Calculated properties

When Na2OsF6 [P-31m] is calculated with DFT (r2SCAN), the total magnetic moment is 0.00 μB/formula unit.

When CsK₇ [Fm3̄m] is calculated with DFT (r2SCAN), the net moment is 0.00 μB per formula unit.

We ran DFT (r2SCAN) on Ta36TlSi17C18 [P-6m2] and found that its total magnetic moment is 0.00 μB/formula unit.

When ZrFe₆Si₆ [Cmmm] is calculated with DFT (r2SCAN), the total spin moment is 0.00 μB per formula unit.

We ran DFT (r2SCAN) on Co₂FePtNi₂ [P4mm] (remark: another spin order may be lower) and found that its net magnetic moment is 8.59 μB per formula unit.

We ran DFT (r2SCAN) on CuSb₃(PO₄)₆ [R3] and found that its net moment is 2.00 μB per formula unit.

When MgNiP₂S₆ [C2/m] is calculated with r2SCAN+rVV10, the total spin moment per formula unit is 0.00 μB.

We ran PBE+U on K4FeO3 [C2/m] (remark: another spin order may be lower) and found that its net moment per formula unit is 4.0 μB.

When TiRe₄N₃ [P6₃/mmc] is calculated with DFT (r2SCAN), the total spin moment per formula unit is 0.00 μB.

We ran DFT (r2SCAN) on SrAg₂Si₂ [I4/mmm] and found that its magnetic moment is 0.00 μB/formula unit.

When Ga₂HfSe₄ [P3̄m1] is calculated with r2SCAN+D4, the net moment per formula unit is 0.00 μB.

When CuAlP₂S₆ [P2₁/c] is calculated with DFT (r2SCAN), the net moment is 0.00 μB/formula unit.